{"compound": "PbIn2Zr5", "space_group": "I4/mmm, #139", "method": "PET-OMat-S (machine-learned potential)", "unit cell volume (Z = 2) [Å³]": 362.2}
{"compound": "ScFeLi2O4", "space_group": "Imma, #74", "method": "r2SCAN+U", "unit-cell volume (32 atoms) [Å³]": 308.8}
{"compound": "Ag2BeBr4", "space_group": "I-42m, #121", "method": "M06-SX", "unit-cell volume [Å³]": 401.4, "number of formula units Z": 2}
{"compound": "Ag2FBr", "space_group": "Amm2, #38", "method": "SevenNet-0 (machine-learned potential)", "remark": "doubtful: it relaxed to a cell whose proportions differ from the given one's by over 8%", "volume of the conventional unit cell [Å³]": 163.8, "number of atoms in the cell": 8}
{"compound": "Al3NTe3", "space_group": "P4/m, #83", "method": "r2SCAN+rVV10", "cell volume V [Å³]": 881.4, "number of atoms in the cell": 28, "volume per atom [Å³]": 31.48}
{"compound": "LiVO5As", "space_group": "Cmme, #67", "method": "r2SCAN+U", "volume of the conventional unit cell [Å³]": 378.6, "number of atoms in the cell": 32}
{"compound": "CaKSb", "space_group": "P4/nmm, #129", "method": "DFT-PBEsol", "cell volume (Z = 2) [Å³]": 227.9}
{"compound": "MgSn2O5", "space_group": "Cmcm", "method": "r2SCAN+rVV10", "cell volume V [Å³]": 412.5, "number of atoms in the cell": 32}
{"compound": "Mn2CoGa", "space_group": "P4/mmm", "method": "MS-B86bl", "cell volume V (Z = 1) [Å³]": 51.30}
{"compound": "InGaPAs", "space_group": "P2221", "method": "DFT-r2SCAN", "unit cell volume [Å³]": 193.4, "number of atoms in the cell": 8}
{"compound": "Sn9Pb3O16", "space_group": "C222", "method": "DFT-PBEsol", "unit cell volume (56 atoms) [Å³]": 976.1}
{"compound": "Y2InGaO6", "space_group": "P-6m2", "method": "revPBE", "cell volume V [Å³]": 138.9, "number of atoms in the cell": 10}